Calculated properties

r2SCAN+rVV10 predicts that W2TeSe3 in No. 164 has a density of 9.26 g/cm³, an energy above competing phases of 34 meV/atom and a cohesive energy of 5.00 eV/atom.
r2SCAN gives Cr2O3F in No. 38 a density of 4.77 g/cm³, an energy above competing phases of 7 meV/atom, a cohesive energy of 5.18 eV/atom and a states at Fermi level of 0.19 per eV per atom.